Calculated properties

DFT (r2SCAN) run on monoclinic SrPd(PO4)2 (C2/c, monoclinic) finished: bulk modulus divided by modulus of rigidity = 1.77, longitudinal speed of sound = 5.80 km/s, shear wave velocity = 3.29 km/s, average sound velocity = 3.66 km/s, Debye temp. = 467 K, minimum phonon thermal conductivity = 1.3 W/(m·K)
r2SCAN+rVV10, harmonic run on TlTeF5 (Pnma) finished: r2SCAN+vdW lowest vibrational wavenumber among modes doubling the primitive unit cell (negative values denote imaginary modes) = 12.7 cm⁻¹, r2SCAN maximum zone-center phonon frequency without the nonanalytic correction = 596 cm⁻¹, min ω_opt(Γ) (r2SCAN, < 0 if imaginary) = 21 cm⁻¹, avg. phonon freq. (DFT, r2SCAN) = 227 cm⁻¹, zero-point energy (r2SCAN) = 42.1 meV atom⁻¹, top-to-bottom frequency ratio of the lowest-lying gap in the r2SCAN+vdW phonon spectrum (set to 1 in the absence of a gap) = 1.17
DFT (r2SCAN) run on La3AuSn3 (C2/m) finished: density of states at the Fermi level with spin-orbit coupling = 0.46 per eV per atom
DFT (LDA) run on tungstenite (WS2) (P63/mmc, hexagonal), applied [0001]–[11-20] shear of +3.6% finished: total energy per atom referenced to zero strain = 1.691 meV atom⁻¹, σ_shear = 0.883 GPa
r2SCAN+rVV10 run on C17H18N2O (P-1) finished: average QTAIM atomic volume of C = 10.5 Å^3, average QTAIM atomic volume of H = 6.2 Å^3, average QTAIM atomic volume of O = 17.6 Å^3, average QTAIM atomic volume of N = 10.6 Å^3
DFT (r2SCAN) run on monoclinic Mg2RhAu3 (Pm, monoclinic) finished: Rh 4d partial density of states at the Fermi level per eV per Rh atom = 1.05, Au 5d partial density of states at the Fermi level per eV per Au atom = 0.085
DFT (r2SCAN) run on monoclinic Sr2InTaO6 (P21/c, monoclinic), 300 K finished: frequency at which the normalised accumulated lattice thermal conductivity reaches 50% = 66 cm⁻¹, frequency at which the normalised accumulated lattice thermal conductivity reaches 90% = 246 cm⁻¹
r2SCAN+rVV10 with HSE06 band edges run on Ge3Sb2O9 (P63/m), O vacancy, site 6h at 0.26 0.19 0.25 (remark: From another starting structure this defect rearranged the whole cell, so a lower form exists, its energies are upper limits, and its levels may be wrong) finished: number of unpaired spins in charge state 0 = 0.00, number of unpaired spins in charge state -1 = 1, number of unpaired spins in charge state -2 = 0.00